Computed values

crystal & space group & functional & unit-cell volume [Å³] & number of atoms in the cell \\
\hline
iron trichloride & No. 8 & r2SCAN+rVV10 & 753.9 & 32 \\